* brucite-type H2CdO2: PBE+D3(BJ) (remark: doubtful) shortest bond length from H to its first coordination sphere 0.983 Å, maximum distance from H to its first-shell neighbors 0.983 Å